First-principles data

tetragonal SnCdTeSe (P4/mmm, No. 123) by r²SCAN => unit cell volume (Z = 1) 110.5 Å³, volume per atom 27.61 Å³
orthorhombic Na3Mn2FeSb3 (Cmme, No. 67) by r²SCAN => unit cell volume (Z = 4) 869.0 Å³
cubic MgTiIrGa (F-43m, No. 216) by r²SCAN => unit cell volume (16 atoms) 238.6 Å³
tetragonal Sr2Pt3AuZn4 (P-4m2, No. 115) by r²SCAN => unit cell volume 199.0 Å³, number of formula units Z 1, volume per atom 19.90 Å³
orthorhombic potassium zinc phosphate (Pna21, No. 33) by r²SCAN => unit cell volume (28 atoms) 406.0 Å³, volume per atom 14.50 Å³
hexagonal TaRh3 (P63/mmc, No. 194) by PET-OMat-S (machine-learned potential) => unit cell volume 118.3 Å³, number of atoms in the cell 8
triclinic C5H4N2O3S2 (P-1, No. 2) by r2SCAN+D3(BJ) => unit cell volume 345.1 Å³, number of atoms in the cell 32, volume per atom 10.78 Å³
trigonal KCrVCl6 (P-31c, No. 163) by r2SCAN+U+rVV10 => unit cell volume 465.1 Å³, number of atoms in the cell 18, volume per atom 25.84 Å³
triclinic KHP2O6 (P1, No. 1) by r²SCAN => unit cell volume (Z = 1) 139.0 Å³
K4ZnP2S8 (P-1) by r2SCAN+rVV10 => unit cell volume (15 atoms) 378.3 Å³
trigonal LiTl2GaF6 (P-3m1, No. 164) by SevenNet-l3i5 (machine-learned potential) => unit cell volume 161.5 Å³, number of formula units Z 1, volume per atom 16.15 Å³
tetragonal Zn3AlAs3 (I-4m2, No. 119) by r2SCAN+rVV10 => unit cell volume 2328 Å³, number of formula units Z 16